DFT results

When dilithium iron tetrachloride in Imma, No. 74 is calculated with DFT-HSE06, the calculated Eg^dir is 3.98 eV.
When Fe₂Re₃ in P4₁32, No. 213 is calculated with DFT-r2SCAN, the density of states at the Fermi level is 0.81 per eV per atom.
We ran DFT-r2SCAN on Al₄NiNd in Cmcm, No. 63 and found that its second-order elastic constant C11 is 188 GPa, its second-order elastic constant C12 is 41.9 GPa, its second-order elastic constant C13 is 71.2 GPa, its second-order elastic constant C22 is 180 GPa, its second-order elastic constant C23 is 48.9 GPa and its second-order elastic constant C33 is 157 GPa.
When FeMn₃ in Immm, No. 71 is calculated with DFT-r2SCAN, the electric field gradient Vzz at Fe is -1.99 ×10²¹ V/m² and the EFG asymmetry parameter η at the Fe site is 0.38.
We ran r2SCAN+rVV10 on C₄H₁₀K₂O₁₂P₄Zn₂ in P1̄, No. 2 and found that its shear elastic modulus is 21.4 GPa, its elastic modulus is 54.2 GPa, its Poisson coefficient is 0.27, its density is 2.61 g cm⁻³, its bulk modulus B is 38.9 GPa and its Ranganathan–Ostoja-Starzewski anisotropy index is 0.43.
We ran DFT-HSE06 on a Fe-on-Al substitution (Fe_Al) in aluminium nitride and found that its (+1/0) thermodynamic transition level above the valence band edge is 0.41 eV, its (+1/0) thermodynamic transition level below the conduction band edge is 5.18 eV, its (0/-1) thermodynamic transition level above the valence band edge is 3.40 eV and its (0/-1) thermodynamic transition level below the conduction band edge is 2.20 eV. As measured, AlN (P63mc) has a defect level above the valence band of 3 eV (polycrystal, for Fe, acceptor, (-/0) transition, Al site, PL excitation spectroscopy) and a defect level above the valence band of 3 eV (for Fe, acceptor, (-/0), Al site, photoluminescence excitation spectroscopy).
We ran r2SCAN with HSE06 band edges on a vacant Cu site (Va_Cu) in chalcopyrite copper aluminum sulfide in I4̄2d, No. 122 and found that its (0/-1) thermodynamic transition level above the valence band edge is 0.21 eV and its (0/-1) thermodynamic transition level below the conduction band edge is 2.95 eV.
When YBiP₂O₈ in I4̄m2, No. 119 is calculated with DFT-r2SCAN, the αe is 3.61, the conduction-band polaron binding energy is 229 meV, the Fröhlich α (holes) is 3.49 and the hole-polaron binding energy Eb is 222 meV.